Calculated properties

Rb₃Y₃PuSe₈ [R3̄m]
functional: r2SCAN+rVV10
cohesive energy per atom: 4.66 eV/atom
ρ: 4.83 g/cm3
formation enthalpy with spin-orbit coupling: -1.943 eV/atom

AgCuS [Cmcm]
functional: r2SCAN meta-GGA
minimum optical phonon frequency ω_min at the Γ point (imaginary modes negative): 34.40 cm^-1

Cs₃BAs₂ [C2/c]
functional: r2SCAN+rVV10
bulk modulus B: 16 GPa

Cu₂NiAsS₄ [I4̄2m], (100) slab, 10.4 Å thin film
functional: r2SCAN meta-GGA
near-Fermi-level density of states (DOS, window half-width ≈ 0.2 eV): 0.430 states/eV per atom

BaMn₂(P₂O₇)₂ [P1̄]
functional: r2SCAN + spin-orbit coupling
manganese orbital moment m_orb for the [0.57 0.29 1] spin direction: -0.027 μ_B

Pd2Cu3Au [Cmmm]
functional: r2SCAN meta-GGA
Pd 4d PDOS per atom integrated over occupied states: 9.5
band center ε_4d − E_F of occupied Pd states: -2.54 eV
Cu 3d PDOS per atom integrated over occupied states: 9.8
band center ε_3d − E_F of occupied Cu states: -2.16 eV
Au 5d PDOS per atom integrated over occupied states: 9.7
band center ε_5d − E_F of occupied Au states: -4.64 eV

Y3Co4Ga4 [I-43m]
functional: r2SCAN meta-GGA
bulk modulus B: 91 GPa

Ba₂Pd₆BP [R3̄m]
functional: r2SCAN meta-GGA
optical dielectric constant (real part, 633 nm): -0.14
absorptive part ε_2 of the complex permittivity for 633 nm light: 18

RbGdF₄ [P4/mmm]
functional: r2SCAN meta-GGA
energy above hull (E_hull): 28 meV/atom
cohesive energy per atom: 5.30 eV/atom
ρ: 5.27 g/cm3

SrCuTeO5 [C2/c]
functional: r2SCAN+U
energy above hull (E_hull): 44 meV/atom
ρ: 5.69 g/cm3
formation enthalpy with spin-orbit coupling: -1.697 eV/atom

Rb₂BaPa₂S₇ [I4/mmm]
functional: r2SCAN+rVV10
electric field gradient V_zz at Rb: -0.81 ×10²¹ V/m²
η_Q(Rb): 0.00
modulus of the rubidium nuclear quadrupole coupling e²Qq/h: 2.61 MHz
Rb NQR frequency ν_NQR (highest line): 1.31 MHz
electric field gradient V_zz at Ba: -0.23 ×10²¹ V/m²
η_Q(Ba): 0.00

pyrite-type RuO₂
functional: r2SCAN meta-GGA
electric field gradient V_zz at Ru: -7.86 ×10²¹ V/m²
η_Q(Ru): 0.63
modulus of the ruthenium nuclear quadrupole coupling e²Qq/h: 87.5 MHz
Ru NQR frequency ν_NQR (highest line): 24.6 MHz
electric field gradient V_zz at O: -3.82 ×10²¹ V/m²
η_Q(O): 0.01

CrNi₁₅Sb₄ [P4/mmm]
functional: r2SCAN meta-GGA
Cr 3d partial density of states at the Fermi level per eV per Cr atom: 1.77
Ni 3d partial density of states at the Fermi level per eV per Ni atom: 0.73
Sb 5s partial density of states at the Fermi level per eV per Sb atom: 0.018
Sb 5p partial density of states at the Fermi level per eV per Sb atom: 0.39

V₂CoIrGe₂ [Pm]
functional: r2SCAN meta-GGA
E_g (r2SCAN, no SOC): 0.63 eV

PuPd₃C [Pm3̄m]
functional: DFT (PBEsol)
magnetic moment: 1.0 μ_B/atom

Pd₅Pt [P4/mmm]
functional: HSE06 hybrid DFT
remark: doubtful: it relaxed to a cell whose proportions differ from the given one's by over 8%
heat of formation: 0.0 eV/atom

Ca(O₂)Cl₂ [C2/m]
functional: HSE06 hybrid DFT
calculated bandgap: 5.0 eV

amorphous silicon-nitrogen-oxygen (40 at.% Si, 40 at.% N and 20 at.% O), rhenium replacing silicon (Re_{Si}), averaged over sites, E_F = E_VBM, μ_Re from hcp Re and μ_Si from elemental Si
functional: r2SCAN meta-GGA
remark: the same calculation in HSE06 failed its lab check in oxides; a learned potential made the glass
defect formation energy (q = +2): 4.81 eV
defect formation energy (q = +1): 4.53 eV
defect formation energy (q = 0): 5.31 eV
defect formation energy (q = -1): 7.34 eV

C₈H₁₄CaCl₂N₆O₄ [P1̄]
functional: HSE06 hybrid DFT
calculated minimum vertical gap between the valence and conduction bands: 4.91 eV
calculated electronic band gap E_g with SOC included: 4.87 eV

P63/mmc V2AlC(0001) on C2/c CaAl4O7(11-1)
functional: r2SCAN+rVV10
remark: this method failed a lab check: work of separation
work of interfacial separation: 2.06 J m-2

BaCaLa [P4/nmm]
functional: r2SCAN meta-GGA
atomic volume: 49 Å3/atom

MgHgSe₂ [P4̄m2], +3.6% biaxial strain in (001), no Poisson relaxation
functional: WC
strain energy: 21.24 meV/atom
average in-plane stress (tensile positive): 3.283 GPa

LiAc₄AuO₈ [Cmmm]
functional: r2SCAN meta-GGA
valence-band separation E_v1 − E_v2: 0.00 eV

a-Ge–As–Te–Se (36 at.% Ge, 20 at.% As, 19 at.% Te and 25 at.% Se)
functional: r2SCAN+rVV10
remark: a learned potential made the glass
harmonic lattice specific heat C_V at 100 K: 0.206 J/(g K)
harmonic lattice specific heat C_V at 150 K: 0.245 J/(g K)
harmonic lattice specific heat C_V at 200 K: 0.264 J/(g K)
harmonic lattice specific heat C_V at 250 K: 0.273 J/(g K)
harmonic lattice specific heat C_V at 300 K: 0.279 J/(g K)
harmonic lattice specific heat C_V at 400 K: 0.285 J/(g K)

MgIn₂S₃ [P3̄m1]
functional: PET-OMat-S (machine-learned potential)
minimum optical phonon frequency ω_min at the Γ point (imaginary modes negative): -164.4 cm^-1

CsTl2HCl4 [Fmm2]
functional: r2SCAN+rVV10
valence-band separation E_v1 − E_v2: 0.50 eV

MgCd₃S₄ [P4̄3m], antisite sulfur on the cadmium sublattice (S_{Cd})
functional: r2SCAN+rVV10 with HSE06 band edges
(2−/−) CTL above the VBM: 2.23 eV
(2−/−) CTL below the CBM: 0.47 eV

TlNpTiCl6 [P-31c]
functional: r2SCAN+U
Ti 3d PDOS per atom integrated over occupied states: 2.6
Ti 3d-band center vs. VBM (occupied states): -1.20 eV
Cl 3p PDOS per atom integrated over occupied states: 5.4
Cl 3p-band center vs. VBM (occupied states): -4.09 eV

Ni₂SiP [Pbca]
functional: r2SCAN meta-GGA
resistivity × MFP, worst axis: 23.6 ×10⁻¹⁶ Ω m²

Ba2TiO4 [P21/c]
functional: r2SCAN meta-GGA
rms displacement u_rms of O along [100] at T = 298 K: 0.124 Å
rms vibrational amplitude of O in the b direction at 298 K: 0.115 Å
√⟨u_c²⟩ of O at 298 K: 0.126 Å

Hf₂Zn₃Al [Fmmm]
functional: r2SCAN meta-GGA
electric field gradient V_zz at Al: 2.16 ×10²¹ V/m²
η_Q(Al): 0.00
modulus of the aluminum nuclear quadrupole coupling e²Qq/h: 7.67 MHz
Al NQR frequency ν_NQR (highest line): 2.30 MHz

HfZrPt [P4/mmm]
functional: r2SCAN meta-GGA
interband contribution to ε_2 at 3 eV: 16
interband contribution to ε_2 at 5 eV: 14